Computed values

Crystal & Space group & Case & Method & Strain component in the direction normal to (001) [%] \\
\hline
InGa2P2As & I-4m2 & +1.2% biaxial strain in the (001) plane & r²SCAN & -1.124 \\
K$_2$BaIrO$_4$ & No. 119 & under biaxial strain of +2% in the (001) plane & HSE & -1.075 \\
CaTiPb2O6 & P4mm & +0.75% biaxial strain in the (001) plane & r²SCAN & -1.976 \\
CsRbCd$_2$P$_2$ & No. 99 & under biaxial strain of -1.6% in the (001) plane & HSE & 1.947 \\
Ga$_2$AlP$_3$ & No. 119 & under biaxial strain of +1.5% in the (001) plane & r²SCAN & -1.351 \\
In2AlSe4 & I-4 & +1.5% biaxial strain in the (001) plane & r²SCAN & -2.597 \\